MnLaF6 (P-1) by r²SCAN+U => net spin moment 0.00 μB per atom
Al2Fe6O (Fm-3m), spins 120° order by HSE06 => net spin moment 0.00 μB per atom